cubic Rb<sub>2</sub>HgTe [Fm-3m, No. 225] | r2SCAN shifted to the HSE06 gap with spin–orbit coupling | direct absorption at 589 nm 0.00 per μm | efficiency of an ideal solar cell 0.5 μm thick by direct absorption 18.0 %
cubic Sr<sub>12</sub>Bi<sub>4</sub>PN<sub>3</sub> [Im-3m, No. 229] | r2SCAN+rVV10 shifted to the HSE06 gap | direct absorption at 589 nm 19 per μm | efficiency of an ideal solar cell 0.5 μm thick by direct absorption 24.6 %
cubic Fr<sub>2</sub>AuAsCl<sub>6</sub> [Fm-3m, No. 225] | r2SCAN+rVV10 shifted to the HSE06 gap | direct absorption at 589 nm 0.00 per μm | efficiency of an ideal solar cell 0.5 μm thick by direct absorption 4.4 %
cubic Dy<sub>2</sub>CdTe<sub>4</sub> [Fd-3m, No. 227] | r2SCAN+rVV10 shifted to the HSE06 gap | direct absorption at 589 nm 1.6 per μm | efficiency of an ideal solar cell 0.5 μm thick by direct absorption 10.7 %